Calculated properties

AuNb5 (space group C2/m)
functional: r²SCAN
volume of the unit cell: 215.1 Å³
number of atoms in the cell: 12